First-principles data

formula	symmetry	functional	result
tetragonal Ba6 H1 O1 Rb2 Sb5	I4/mcm	r²SCAN+rVV10	average phonon frequency of the Rb atoms 66 1/cm; average phonon frequency of the Ba atoms 81 1/cm; average phonon frequency of the Sb atoms 88 1/cm; average phonon frequency of the O atoms 280 1/cm; average phonon frequency of the H atoms 594 1/cm
K3(SeO4)F	I4/mcm	r²SCAN	average phonon frequency of the K atoms 126 1/cm; average phonon frequency of the Se atoms 332 1/cm; average phonon frequency of the O atoms 410 1/cm; average phonon frequency of the F atoms 174 1/cm